Simulation summary

Crystal & Space group & Method & Remark & Formation energy from the elements [eV atom⁻¹] & measured \\
\hline
Sr$_{6}$TeSe$_{2}$S$_{3}$ & C2/m & r²SCAN+rVV10 & - & -2.35 & - \\
Au$_{3}$Zn$_{2}$ & Fdd2 & DFT (r2SCAN) & - & -0.20 & - \\
PbO & R3 & DFT (r2SCAN) & - & -1.21 & PbO (phase not stated): formation enthalpy = -217.86 kJ/mol (298 K) \\
Sc$_{3}$RuCo$_{2}$Ga$_{3}$ & P$\bar{6}$2m & DFT (LDA) & doubtful: it includes the strain energy of another functional's geometry & -0.57 & - \\
Ni$_{2}$AuCu$_{3}$ & P4/mmm & DFT-PBEsol & - & 0.04 & - \\
Rb$_{2}$PbO$_{2}$ & P$\bar{1}$ & r²SCAN+rVV10 & - & -1.41 & - \\
Ba$_{2}$Sm$_{2}$Fe$_{4}$O$_{11}$ & P4/mmm & DFT (r2SCAN) & - & -2.55 & - \\
Ba$_{6}$Bi$_{2}$SbAs & P2$_{1}$/c & r²SCAN+rVV10 & - & -1.20 & - \\
B$_{2}$Al$_{3}$P$_{5}$ & R3m & PET-OMat-S (machine-learned potential) & - & -0.27 & - \\
MgZnO$_{2}$ & R$\bar{3}$m & DFT (r2SCAN) & - & -2.04 & - \\
Li$_{3}$YI$_{6}$ (lithium yttrium iodide) & C2 & r²SCAN+rVV10 & - & -1.47 & - \\
Sc$_{2}$Pt$_{2}$Zn$_{3}$ & C2/m & DFT (r2SCAN) & - & -0.85 & - \\